Calculated properties

1. Ni3Al with Pt on 3 of 15 Ni sites: r2SCAN meta-GGA volume change on formation from the elements -6.19 %, formation energy relative to the pure elements -0.517 eV/atom, energy above the convex hull of competing phases -0.015 eV/atom
2. InNb6Sb in No. 200: r2SCAN meta-GGA distance to the convex hull 21 meV per atom, cohesive energy Ec 5.65 eV atom⁻¹, DOS(EF) 1.23 per eV per atom, band-structure Sommerfeld coefficient γ_band 23.12 mJ/(mol K²), ρ_calc 8.87 g/cc, formation energy with SOC -0.204 eV atom⁻¹